Calculated properties

triclinic AgZn<sub>3</sub>GaS<sub>5</sub> (silver zinc gallium sulfide) [P1] by r2SCAN (remark: signs depend on the cell's orientation) => EO coefficient r11 2.52 pm/V, EO coefficient r21 -1.18 pm/V, EO coefficient r31 -1.16 pm/V, EO coefficient r53 -1.10 pm/V, EO coefficient r62 -1.06 pm/V, EO coefficient r22 0.28 pm/V
beta-HgB<sub>4</sub>O<sub>7</sub> by r2SCAN (remark: signs depend on the cell's orientation) => EO coefficient r13 4.48 pm/V, EO coefficient r23 4.12 pm/V, EO coefficient r33 3.30 pm/V, EO coefficient r42 3.20 pm/V, EO coefficient r51 1.99 pm/V